DFT results

According to r²SCAN+rVV10, C₁₂H₈N₂O₄S₃ (space group P1̄) has a C 2p electron count per atom (filled states) of 2.7, a carbon 2p band centre (filled states only, valence band top at zero) of -4.78 eV, a H 1s electron count per atom (filled states) of 0.7, a hydrogen 1s band centre (filled states only, valence band top at zero) of -5.69 eV, an O 2p electron count per atom (filled states) of 4.4 and an oxygen 2p band centre (filled states only, valence band top at zero) of -3.74 eV.